DFT results

## NiCoSe2 (space group P-4m2, no. 115)
r2SCAN+SOC results
Co orbital moment for magnetization along the c axis: 0.072 Bohr magnetons
Co orbital moment for magnetization along the b axis: 0.089 Bohr magnetons

## Nb2Fe3Ge (space group P63/mmc)
r2SCAN+SOC results
local orbital moment on Nb for spin quantisation along the a axis: -0.004 Bohr magnetons

## perovskite-type YRh3B (space group Pm-3m, no. 221)
r2SCAN+SOC results
local orbital moment on Rh for spin quantisation along the a axis: 0.007 Bohr magnetons

## SrVHO2 (space group P4/mmm, no. 123)
r2SCAN+SOC results
V orbital moment for magnetization along the c axis: -0.002 Bohr magnetons
local orbital moment on V for spin quantisation along the a axis: -0.032 Bohr magnetons

## Rb2Eu2BiSb (space group P4mm, no. 99)
r2SCAN+SOC results
Eu orbital moment for magnetization along the c axis: -0.070 Bohr magnetons

## Fe2Ni (space group Pnma, no. 62)
r2SCAN+SOC results
Ni orbital moment for magnetization along the c axis: 0.053 Bohr magnetons

## FeCrV4O12 (space group C2, no. 5)
r2SCAN+SOC results
Fe orbital moment for magnetization along [1 0 0.92]: 0.019 Bohr magnetons
Cr orbital moment for magnetization along [1 0 0.92]: -0.028 Bohr magnetons
Fe orbital moment for magnetization along [−0.10 0 1]: 0.017 Bohr magnetons
Cr orbital moment for magnetization along [−0.10 0 1]: -0.027 Bohr magnetons

## Mn6CoRh (space group P4/mmm, no. 123)
r2SCAN+SOC results
Co orbital moment for magnetization along the c axis: 0.048 Bohr magnetons
Rh orbital moment for magnetization along the c axis: 0.019 Bohr magnetons
local orbital moment on Co for spin quantisation along the a axis: 0.048 Bohr magnetons

## V6CrFe (space group Cmmm, no. 65)
r2SCAN+SOC results
local orbital moment on Cr for spin quantisation along the a axis: -0.011 Bohr magnetons

## MgCr2S4 (space group Fd-3m)
r2SCAN+SOC results
local orbital moment on Cr for spin quantisation along the a axis: -0.019 Bohr magnetons

## Ni2CuAl (space group Fm-3m)
r2SCAN+SOC results
local orbital moment on Ni for spin quantisation along the a axis: 0.014 Bohr magnetons

## dichromium pentoxide (space group Pmmn, no. 59)
r2SCAN+SOC results
local orbital moment on Cr for spin quantisation along the a axis: -0.010 Bohr magnetons
Cr orbital moment for magnetization along the b axis: -0.009 Bohr magnetons

## V3Ni2Rh3 (space group Pmmm, no. 47)
r2SCAN+SOC results
local orbital moment on Ni for spin quantisation along the a axis: 0.002 Bohr magnetons
Ni orbital moment for magnetization along the c axis: 0.003 Bohr magnetons

## Hf3Zr3MnSb2 (space group P-62m)
r2SCAN+SOC results
Zr orbital moment for magnetization along the c axis: 0.001 Bohr magnetons
Mn orbital moment for magnetization along [210]: -0.049 Bohr magnetons

## LaCo2Al (space group P63/mmc)
r2SCAN+SOC results
Co orbital moment for magnetization along the c axis: 0.056 Bohr magnetons
local orbital moment on Co for spin quantisation along the a axis: 0.077 Bohr magnetons

## Fe2CoPd9 (space group P4/mmm, no. 123)
r2SCAN+SOC results
Co orbital moment for magnetization along the c axis: 0.102 Bohr magnetons

## VMn2As (space group Fm-3m, no. 225)
r2SCAN+SOC results
local orbital moment on V for spin quantisation along the a axis: -0.021 Bohr magnetons
local orbital moment on Mn for spin quantisation along the a axis: 0.020 Bohr magnetons

## ScMnCoSi2 (space group I-4m2)
r2SCAN+SOC results
local orbital moment on Co for spin quantisation along the a axis: 0.036 Bohr magnetons

## TiVAl (space group P6_3/mmc, no. 194)
r2SCAN+SOC results
V orbital moment for magnetization along the c axis: -0.019 Bohr magnetons
local orbital moment on V for spin quantisation along the a axis: -0.022 Bohr magnetons

## TaFe9Al2 (space group P4/mmm, no. 123)
r2SCAN+SOC results
local orbital moment on Ta for spin quantisation along the a axis: -0.052 Bohr magnetons

## TiCu4Sn (space group F-43m, no. 216)
r2SCAN+SOC results
local orbital moment on Ti for spin quantisation along the a axis: -0.019 Bohr magnetons

## Cr3SeI4Cl3 (space group P3m1)
r2SCAN+SOC results
Cr orbital moment for magnetization along the c axis: 0.019 Bohr magnetons
local orbital moment on Cr for spin quantisation along the a axis: 0.017 Bohr magnetons

## VCrP (space group P-62m, no. 189)
r2SCAN+SOC results
V orbital moment for magnetization along the c axis: -0.007 Bohr magnetons
V orbital moment for magnetization along [120]: -0.003 Bohr magnetons

## Mn2RuSn (space group I-4m2, no. 119)
r2SCAN+SOC results
Ru orbital moment for magnetization along the c axis: -0.002 Bohr magnetons
local orbital moment on Ru for spin quantisation along the a axis: 0.010 Bohr magnetons
local orbital moment on Sn for spin quantisation along the a axis: 0.000 Bohr magnetons